orthorhombic tungsten diphosphide / PET-MAD-S 1.6 (machine-learned potential) / volume of the conventional unit cell (Z = 4) 177.6 Å³
Ba₆VSiO₁₀ in I4̄2m / MACE-MPA-0 (machine-learned potential) / volume of the unit cell 651.2 Å³ / number of formula units Z 2
ordered SrSe₀.₈Te₀.₂ in Immm / r2SCAN / cell volume V 644.7 Å³ / number of atoms in the cell 20
Sc₁₁Ni₄Ga₉ in Cmmm / r2SCAN / conventional cell volume 833.8 Å³ / number of formula units Z 2
MgF₂ (magnesium fluoride) in Cmce / r2SCAN / unit cell volume (12 atoms) 142.2 Å³
NdZnGa₃ in I4mm / r2SCAN / cell volume (Z = 2) 191.6 Å³
ZnIn₄ in I4/mmm / r2SCAN / cell volume (Z = 2) 239.0 Å³
CdZn₅O₆ in P3m1 / PBE / unit-cell volume 156.3 Å³ / number of formula units Z 1